1. intermetallic ScPtPdZn (I$\bar{4}$m2, No. 119): PBEsol θ$_D$ from the mean sound velocity 307.2 K
2. CaNiGe (calcium nickel germanide) (I4$_1$md, No. 109): r2SCAN average Bader volume per Ca atom 13.8 Å^3, average Bader volume per Ni atom 20.0 Å^3, average Bader volume per Ge atom 25.1 Å^3
3. NiPt6Ge (Fmmm): r2SCAN with spin–orbit coupling magnetocrystalline anisotropy constant 2.60 MJ/m³, magnetocrystalline anisotropy (MCA) 1.9 meV per magnetic atom, spin magnetization 0.15 T
4. ordered CdSe$_{0.25}$Te$_{0.75}$ (P3m1, No. 156): MN12-SX calculated VBM–CBM gap 1.15 eV
5. F$_5$ORb$_3$V (I4mm, No. 107): r2SCAN+U J$_s$ 0.063 T
6. L12 CrPt3 (Pm-3m): MVS density of states N(E) averaged over approximately E$_F$ ± 0.2 eV 1.263 states/eV per atom, Fermi velocity averaged over the Fermi surface 3.395 10⁵ m/s, degree of spin polarisation around E$_F$ 47.33 %, highest spin magnetic moment among all atomic sites 3.271 Bohr magnetons; vs experimental value: ordered moment 2.22 μB (for Cr, 300 K, ordered alloy)
7. CaI$_2$ (calcium iodide) (R$\bar{3}$m, No. 166), 2D sheet, 1 layer: PET-OMat-S+D3(BJ) (machine-learned potential) cleavage energy 0.18 J m⁻²
8. intermetallic CaZn$_6$Ga$_2$ (P4/mmm, No. 123): r2SCAN hyperbolic window width 0.00 eV, average imaginary part of the interband relative permittivity (800–2500 nm) 35
9. intermetallic Y$_2$Au$_4$ZnGa$_3$ (C222, No. 21), Pd$_\text{Au}$ (site 2 of 3), 1 in 12: r2SCAN lattice constant a 6.067 Å, unit-cell edge length b 6.070 Å, cell parameter along the c axis 10.54 Å, doped-site bond distance d$_{avg}$, averaged over the 4 nearest neighbours 2.514 Å, relative change in volume per atom -0.622 %
10. CmO2 (Fm-3m), (311) surface, 9.7 Å film: LDA+U surface energy γ 1.64 J m⁻²
11. Zn2VSe4 (I-4): PBEsol+SOC net magnetic moment μ 0.14 μB per atom
12. Sr$_2$TmMoO$_6$ (strontium thulium molybdenum oxide) (C2/m, No. 12): r2SCAN+U ΔE to next VB (same spin) 1.62 eV
13. WSeS/Sb$_2$Te$_3$ heterobilayer: r2SCAN+rVV10 E$_b$ 15.75 meV/Å^2, vdW gap width 3.514 Å, interface dipole (ID) 0.052 eV
14. Mg$_2$Y$_6$N (magnesium yttrium nitride) (Fm$\bar{3}$m, No. 225), -1.6% biaxial strain in the (001) plane: r2SCAN ρ 4.173 g/cm^3, mean nearest-neighbor separation 2.622 Å, shortest Y–neighbor distance in the first coordination shell 2.379 Å, maximum first-shell bond length around yttrium 2.410 Å, lattice strain Δd/d$_0$ of the (001) planes 1.248 %
15. Na2Ga2GeO6 (C2/m), Ga on Ge's site, in the growth that favours it most: r2SCAN with HSE06 band edges (remark: further charges may be stable) formation energy (E$_F$ = E$_g$/2) 0.51 eV
16. intermetallic LaPdAl$_{11}$ (C2/m, No. 12): r2SCAN plasma frequency 5.83 eV, rms band velocity at the Fermi level 7.36 ×10⁵ m/s, ρ·λ 11.5 ×10⁻¹⁶ Ω m², min. plasma freq. 4.76 eV, ħω_p (max) 6.80 eV, best-axis ρλ 8.85 ×10⁻¹⁶ Ω m²